DFT results

Formula & Space group & Theory & Im ε_inter at ħω = 3 eV & Im ε_inter at ħω = 5 eV \\
\hline
Ce₂CoIn₈ & #123 & r²SCAN & 13 & 7.8 \\